## Hg3HfS2Cl6 (P2_1/c, No. 14)
r²SCAN+rVV10 results
electron band mass: 0.81 m₀

## MgTeCl6 (C2/m, No. 12)
r²SCAN+rVV10 results
electron band mass: 0.98 m₀